Simulation summary

## tantalum(V) oxide [#12]
r2SCAN meta-GGA results
remark: doubtful: it relaxed to a cell whose proportions differ from the given one's by over 8%
unit cell volume: 244.8 Å³
number of formula units Z: 2
volume per atom: 17.49 Å³

## Ti₃Mo₂Cu [#123]
HSE06 hybrid DFT results
unit cell volume (6 atoms): 92.22 Å³

## Sc₃Se₂Br₅ [#12]
rev-vdW-DF2 results
unit cell volume: 555.4 Å³
number of atoms in the cell: 20
volume per atom: 27.77 Å³

## HfTi₄MoSi₄ [#83]
MACE-MPA-0 (machine-learned potential) results
cell volume: 154.1 Å³
number of atoms in the cell: 10
volume per atom: 15.41 Å³

## C₁₇H₁₂BrF₅N₂ [#1]
r2SCAN+rVV10 results
cell volume V: 382.6 Å³
number of formula units Z: 1
volume per atom: 10.34 Å³

## Y₆FeSi₂S₁₄ [#143]
r2SCAN meta-GGA results
unit cell volume: 475.4 Å³
number of formula units Z: 1

## Zn₂SSe [#8]
PET-OMAD-S (machine-learned potential) results
cell volume: 332.1 Å³
number of formula units Z: 4

## PtIn₂Se₅ [#15]
r2SCAN+rVV10 results
volume of the unit cell: 1574 Å³
number of atoms in the cell: 64

## EuHfS₃ [#62]
r2SCAN meta-GGA results
unit cell volume: 451.6 Å³
number of formula units Z: 4

## TlPbBr3 [Pnma]
DFT (PBE) results
unit cell volume (Z = 4): 723.5 Å³
volume per atom: 36.17 Å³

## YFe₃CoB [#191]
r2SCAN meta-GGA results
unit cell volume: 157.8 Å³
number of formula units Z: 2

## Zn₂Cu₃Ge [#166]
r2SCAN+SOC results
unit-cell volume (hexagonal axes): 240.9 Å³
number of atoms in the cell: 18